With r²SCAN+rVV10 shifted to the HSE06 gap, we obtain for LiPuBr5 in C2/c a refractive index at 589 nm (along b) of 2.22, a refractive index at 589 nm (at 44° from c) of 2.23 and a refractive index at 589 nm (at 17° from a) of 2.44.

Calculations on Cs3Sr2UO6 in No. 12 with r²SCAN+U shifted to the HSE06 gap yield a refractive index at 589 nm (perpendicular to the ab plane) of 1.91, a refractive index at 589 nm (along a) of 1.92 and a refractive index at 589 nm (along b) of 1.93.

With r²SCAN+U shifted to the HSE06 gap, we obtain for K2TiF5 in No. 62 a refractive index at 589 nm (along a) of 1.50, a refractive index at 589 nm (along b) of 1.46 and a refractive index at 589 nm (along c) of 1.48.

Calculations on C2H8BiGeNS4 in No. 4 with r²SCAN shifted to the HSE06 gap + spin-orbit coupling yield a refractive index at 589 nm (nearly perpendicular to the ab plane) of 2.50, a refractive index at 589 nm (along b) of 2.65 and a refractive index at 589 nm (at 7° from a) of 2.68.

Calculations on Cs4Pu3O10 in Amm2 with r²SCAN shifted to the HSE06 gap yield a refractive index at 589 nm (along a) of 2.49, a refractive index at 589 nm (along b) of 2.47 and a refractive index at 589 nm (along c) of 2.31.

Calculations on Li6Hf2ZrN6 in P-31m with r²SCAN shifted to the HSE06 gap yield a refractive index at 589 nm (across c) of 2.74 and a refractive index at 589 nm (along c) of 2.42.

With r²SCAN shifted to the HSE06 gap, we obtain for Ca3Ac2PuN6 in No. 12 a refractive index at 589 nm (at 18° from c) of 2.77, a refractive index at 589 nm (at 37° from a) of 2.92 and a refractive index at 589 nm (along b) of 3.31.

With r²SCAN+rVV10 shifted to the HSE06 gap, we obtain for CsLiPuS3 in No. 11 a refractive index at 589 nm (at 17° from a) of 2.12, a refractive index at 589 nm (at 37° from c) of 2.57 and a refractive index at 589 nm (along b) of 2.56.

Calculations on C8H24MnN2Se10Sn4 in No. 82 with r²SCAN+rVV10 shifted to the HSE06 gap yield a refractive index at 589 nm (across c) of 2.36 and a refractive index at 589 nm (along c) of 2.40.

With r²SCAN+rVV10 shifted to the HSE06 gap, we obtain for CdI2-type magnesium iodide in No. 164 a refractive index at 589 nm (across c) of 2.15 and a refractive index at 589 nm (along c) of 2.11.

Calculations on CaTiMo(PO4)3 in R3c with r²SCAN+U shifted to the HSE06 gap yield a refractive index at 589 nm (across c) of 1.79 and a refractive index at 589 nm (along c) of 1.26.

With r²SCAN shifted to the HSE06 gap, we obtain for Y3Si2O6Cl5 in No. 12 a refractive index at 589 nm (at 6° from a) of 1.73, a refractive index at 589 nm (nearly perpendicular to the ab plane) of 1.74 and a refractive index at 589 nm (along b) of 1.78.

With r²SCAN+U shifted to the HSE06 gap, we obtain for MnAs2O6 in P-31m a refractive index at 589 nm (across c) of 1.95 and a refractive index at 589 nm (along c) of 1.89.

Calculations on KAgTiBr6 in No. 163 with r²SCAN+rVV10 shifted to the HSE06 gap yield a refractive index at 589 nm (across c) of 2.95 and a refractive index at 589 nm (along c) of 2.25.

With r²SCAN+rVV10 shifted to the HSE06 gap, we obtain for Ga2(SO4)(TeO3)(OH)2 in No. 11 a refractive index at 589 nm (at 20° from c) of 1.75, a refractive index at 589 nm (at 16° from a) of 1.84 and a refractive index at 589 nm (along b) of 1.84.

With r²SCAN+rVV10 shifted to the HSE06 gap, we obtain for Cu2CdI3Br in Cm a refractive index at 589 nm (at 38° from a) of 2.26, a refractive index at 589 nm (along b) of 2.31 and a refractive index at 589 nm (at 36° from c) of 2.31.

With r²SCAN+rVV10 shifted to the HSE06 gap, we obtain for Na2TlPuCl6 in No. 146 a refractive index at 589 nm (across c) of 1.71 and a refractive index at 589 nm (along c) of 1.70.

Calculations on Cs2Sb in No. 62 with r²SCAN+rVV10 shifted to the HSE06 gap yield a refractive index at 589 nm (along a) of 3.22, a refractive index at 589 nm (along b) of 2.89 and a refractive index at 589 nm (along c) of 2.93.

With r²SCAN+rVV10 shifted to the HSE06 gap, we obtain for CsK2IrO2 in Pnnm a refractive index at 589 nm (along a) of 2.14, a refractive index at 589 nm (along b) of 2.09 and a refractive index at 589 nm (along c) of 2.15.

With r²SCAN+rVV10 shifted to the HSE06 gap, we obtain for GaSnBrCl4 in No. 12 a refractive index at 589 nm (along b) of 1.91, a refractive index at 589 nm (at 28° from c) of 1.91 and a refractive index at 589 nm (at 52° from a) of 1.96.

With r²SCAN+rVV10 shifted to the HSE06 gap, we obtain for Cs2YbBr4 in No. 139 a refractive index at 589 nm (across c) of 1.72 and a refractive index at 589 nm (along c) of 1.70.

With r²SCAN shifted to the HSE06 gap, we obtain for Na2Ag2US4 in No. 12 a refractive index at 589 nm (nearly perpendicular to the ab plane) of 2.24, a refractive index at 589 nm (at 6° from a) of 2.48 and a refractive index at 589 nm (along b) of 2.50.

With r²SCAN+U shifted to the HSE06 gap, we obtain for CuNiTeO6 in No. 102 a refractive index at 589 nm (across c) of 4.36 and a refractive index at 589 nm (along c) of 5.04.

Calculations on Na2PtH8 in No. 12 with r²SCAN shifted to the HSE06 gap yield a refractive index at 589 nm (nearly perpendicular to the bc plane) of 1.83, a refractive index at 589 nm (along b) of 1.88 and a refractive index at 589 nm (at 3° from c) of 1.91.

Calculations on Tl2TaCl4F2 in C2/m with r²SCAN+rVV10 shifted to the HSE06 gap yield a refractive index at 589 nm (at 14° from a) of 2.01, a refractive index at 589 nm (along b) of 2.13 and a refractive index at 589 nm (at 26° from c) of 2.15.

With r²SCAN+rVV10 shifted to the HSE06 gap, we obtain for RbNaAsS3 in No. 12 a refractive index at 589 nm (at 5° from a) of 2.12, a refractive index at 589 nm (along b) of 2.19 and a refractive index at 589 nm (nearly perpendicular to the ab plane) of 2.35.

Calculations on CaCu2S2 in P-3m1 with r²SCAN shifted to the HSE06 gap yield a refractive index at 589 nm (across c) of 2.79 and a refractive index at 589 nm (along c) of 2.86.

With r²SCAN+U+rVV10 shifted to the HSE06 gap, we obtain for NiOF3 in No. 2 a refractive index at 589 nm (at 47° from a) of 1.78, a refractive index at 589 nm (at 30° from b) of 1.85 and a refractive index at 589 nm (at 43° from c) of 2.92.

Calculations on C7H8O3 in No. 2 with r²SCAN+rVV10 shifted to the HSE06 gap yield a refractive index at 589 nm (at 25° from b) of 1.53, a refractive index at 589 nm (at 11° from a) of 1.79 and a refractive index at 589 nm (nearly perpendicular to the ab plane) of 2.05.

Calculations on PbB2S4 in No. 66 with r²SCAN shifted to the HSE06 gap yield a refractive index at 589 nm (along a) of 2.69, a refractive index at 589 nm (along b) of 2.80 and a refractive index at 589 nm (along c) of 2.78.

With r²SCAN shifted to the HSE06 gap, we obtain for Eu2Re6S11 in R-3c a refractive index at 589 nm (across c) of 3.43 and a refractive index at 589 nm (along c) of 3.58.

Calculations on C9H11Br2NO2 in No. 2 with r²SCAN+rVV10 shifted to the HSE06 gap yield a refractive index at 589 nm (at 30° from a) of 1.67, a refractive index at 589 nm (at 37° from b) of 1.77 and a refractive index at 589 nm (at 34° from c) of 1.84.